First-principles data

OFR2 gives Mn8CN (#225) a volume of the unit cell (40 atoms) of 454.4 Å³. r2SCAN predicts that SrNiF6 (strontium nickel fluoride) (#148) has a volume of the unit cell (hexagonal axes) of 321.8 Å³ and a number of atoms in the cell of 24. LDA predicts that SrRuIrAs2 (strontium ruthenium iridium arsenide) (#119) has a volume of the unit cell (Z = 2) of 191.7 Å³. PET-MAD-S 1.6 (machine-learned potential) predicts that CdZnC2O6 (#148) has a volume of the unit cell (hexagonal axes) of 310.5 Å³ and a number of formula units Z of 3. r2SCAN+rVV10 gives C18H6F18N2 (#2) a volume of the unit cell (Z = 1) of 455.8 Å³. r2SCAN predicts that GdRh2P2 (gadolinium rhodium phosphide) (#129) has a volume of the unit cell of 160.6 Å³, a number of atoms in the cell of 10 and a volume per atom of 16.06 Å³. MACE-MPA-0 (machine-learned potential) predicts that AcTlSe2 (actinium thallium selenide) (#166) has a volume of the unit cell (hexagonal axes) of 422.9 Å³, a number of atoms in the cell of 12 and a volume per atom of 35.24 Å³. PET-MAD-S 1.6 (machine-learned potential) predicts that IrRhGe4 (iridium rhodium germanide) (#141) has a volume of the unit cell (Z = 4) of 409.2 Å³. PBEsol gives ordered KI0.5Cl0.5 (#123) a volume of the unit cell (4 atoms) of 150.7 Å³. r2SCAN predicts that rock-salt caesium chloride has a volume of the unit cell of 343.4 Å³, a number of formula units Z of 4 and a volume per atom of 42.93 Å³. PBEsol gives Sn2SiGeS8 (#44) a volume of the unit cell of 502.2 Å³ and a number of atoms in the cell of 24. r2SCAN gives VNi3Si2 (vanadium nickel silicide) (#187) a volume of the unit cell of 68.89 Å³, a number of formula units Z of 1 and a volume per atom of 11.48 Å³.